3R-molybdenum diselenide, uniaxially strained by +1.5% along [11-20] | PBEsol on HSE06 bands + SOC (remark: doubtful) | hole mobility at 300 K (across the stress, on average) 168.6 cm²/(V s)